Simulation summary

Mg5Ga (P-6m2) was studied in DFT-r2SCAN, where its imaginary dielectric function ε2 (interband only) at 0.5 eV equals 140, its imaginary dielectric function ε2 (interband only) at 0.75 eV equals 114, its imaginary dielectric function ε2 (interband only) at 1 eV equals 69, its imaginary dielectric function ε2 (interband only) at 1.25 eV equals 50, its imaginary dielectric function ε2 (interband only) at 1.5 eV equals 30 and its imaginary dielectric function ε2 (interband only) at 2 eV equals 12.

C3H9ClSi (P21/m) (sheared by +3.6% between the [001] and [010] axes) was studied in DFT (LDA), where its electron effective mass equals 0.54 mₑ.

Within DFT (LDA), W2Mo2Ir3Pt (Cmm2) is found to have an electronic DOS in a window of about ±0.2 eV centered on the Fermi energy of 0.527 states/eV per atom.

Within DFT-r2SCAN, Mn3CrS6 (R-3) is found to have a Mn-projected mean phonon frequency of 186 cm^-1, a Cr-projected mean phonon frequency of 190 cm^-1 and a S-projected mean phonon frequency of 219 cm^-1.

Within DFT-r2SCAN, Pd7Zn (Fm-3m) is found to have a perceptual lightness L* of 85, a CIE 1976 a* coordinate of 2, a b* of 5 and a chroma in the CIE L*a*b* colour space of 5.

CaY3Mg6 (P21/m) was studied in DFT-r2SCAN, where its elastic tensor component C44 equals 19.6 GPa, its elastic tensor component C55 equals 20.2 GPa, its elastic tensor component C66 equals 27.7 GPa, its elastic tensor component C15 equals -13.0 GPa, its elastic tensor component C25 equals 13.2 GPa and its elastic tensor component C35 equals -1.1 GPa.

ZrIrAl (P-62m) was studied in DFT-r2SCAN, where its electronic DOS in a window of about ±0.2 eV centered on the Fermi energy equals 0.510 states/eV per atom.

CrHf3Se8 (R-3m) was studied in r2SCAN+rVV10, where its Cr-projected mean phonon frequency equals 194 cm^-1, its Hf-projected mean phonon frequency equals 107 cm^-1 and its Se-projected mean phonon frequency equals 151 cm^-1.

the VH2 (111) (Fm-3m)/ZnS (0001)A (P63mc) contact was studied in r2SCAN+rVV10 with HSE06 band edges (remark: this method failed a lab check: a barrier's change between two metals on one substrate), where its ΦBn equals 1.49 eV and its ΦBp equals 1.95 eV.

La4Sn2O (I4/mmm) was studied in MACE-MPA-0 (machine-learned potential), where its elastic stiffness coefficient c44 equals 20.23 GPa, its Poisson's ratio νH in the Hill approximation equals 0.283, its speed of sound (longitudinal, polycrystalline) equals 3.671 km/s, its polycrystalline shear wave velocity equals 2.019 km/s and its Debye temperature from elastic constants equals 216.3 K.

a CoCl2·H2O(010) slab (Pna21) (H termination above O) was studied in r2SCAN+U+rVV10, where its computed Eg,surf equals 3.06 eV.

Within DFT-r2SCAN, Ca5Ni2Sb (I4/mcm) is found to have a modulus of elasticity in shear of 19.8 GPa, an E-modulus of 50.6 GPa, a Poisson's ratio ν of 0.28, a D_calc of 3.38 g/cm³, a hydrostatic bulk modulus of 37.3 GPa and a universal anisotropy index (5G_V/GR + KV/KR − 6) of 0.89.